## C12H8AuN5O3 (#5)
r2SCAN+D3(BJ) results
electron effective mass: 3.91 electron masses

## Hg2SnSiAs4 (I-42m)
AM05 results
formation energy: 0.02 eV per atom